According to DFT-HSE06, InGa3P2Sb2 in Amm2 (on the lattice of InGa3P2As2) has a lowest q = 0 optical phonon frequency ν_opt (minus sign if imaginary) of 33.94 cm^-1.
According to rev-vdW-DF2, Al3GaTeSeS2 in Cm has an enthalpy of formation of -0.72 eV atom⁻¹.
According to DFT-r2SCAN, Sc5In2Te2 in Cmce has an elastic stiffness constant C11 of 120 GPa, an elastic stiffness constant C12 of 42.8 GPa, an elastic stiffness constant C13 of 45.1 GPa, an elastic stiffness constant C22 of 129 GPa, an elastic stiffness constant C23 of 34.9 GPa and an elastic stiffness constant C33 of 126 GPa.
At the DFT-r2SCAN level, Ba2V2O7 in P-1 shows an rms displacement of Ba along the a axis at 298 K of 0.098 Å, an rms displacement of Ba along the b axis at 298 K of 0.116 Å, a root mean square atomic displacement (Ba, ∥ c, 298 K) of 0.106 Å, an rms displacement of V along the a axis at 298 K of 0.087 Å, an rms displacement of V along the b axis at 298 K of 0.091 Å and a root mean square atomic displacement (V, ∥ c, 298 K) of 0.091 Å.
According to r2SCAN+rVV10 with HSE06 band edges, Li substituting for Hg (Li_{Hg}) in ordered Hg0.25Cd0.75Te in P-4m2 (in the growth that favours it most) has a formation energy for E_F in the middle of the band gap of 0.20 eV.
According to r2SCAN+U, Sr3Fe2O5 in Immm has an elastic stiffness constant C11 of 151 GPa, an elastic stiffness constant C12 of 48.4 GPa, an elastic stiffness constant C13 of 47.8 GPa, an elastic stiffness constant C22 of 221 GPa, an elastic stiffness constant C23 of 115 GPa and an elastic stiffness constant C33 of 221 GPa.
At the DFT (LDA) level, an atomically thin sheet of AlPS4 in C2/m (1 layer) shows a VBM depth below vacuum of 6.37 eV.
At the DFT-r2SCAN level, Mg4Rh7P6 in Im-3m shows a shear modulus G of 82.4 GPa, a Young's modulus of elasticity of 212 GPa, a Poisson's ratio of 0.29, a crystal density of 6.89 g/cm^3, a bulk modulus of 167 GPa and an elastic anisotropy index Aᵁ of 0.00.
At the r2SCAN+rVV10 level, a ZrN(100)/Ta3AlC2(0001) junction shows a work of separation W_sep of 2.88 J m⁻², a smallest cross-interface atomic separation of 2.76 Å and a Φ(ZrN) − Φ(Ta3AlC2) of -2.95 eV.
At the DFT-r2SCAN level, La2IrAgZn in P21/m shows a bulk resistivity times mean free path along the axis where the product is largest of 36.1 ×10⁻¹⁶ Ω m².
According to DFT-r2SCAN, Ag5Ga2 in C2/c has an unscreened Drude plasma energy of 6.40 eV, a smallest principal Drude plasma energy ħω_p of 6.04 eV, a −ε_1/ε_2 at 633 nm of 1.1, a solar absorptance of an opaque sample of 21 %, a fraction of daylight transmitted by a 10-nm-thick film of 24 % and a hyperbolic bandwidth of 0.00 eV.
At the DFT-r2SCAN level, Mn2RuSi in F-43m shows an average linear thermal expansion coefficient at 100 K of 8.1 ppm/K, an average linear thermal expansion coefficient at 200 K of 12.3 ppm/K, an average linear thermal expansion coefficient at 300 K of 13.6 ppm/K, an average linear thermal expansion coefficient at 400 K of 14.1 ppm/K, an average linear thermal expansion coefficient at 500 K of 14.3 ppm/K and an average linear thermal expansion coefficient at 700 K of 14.5 ppm/K.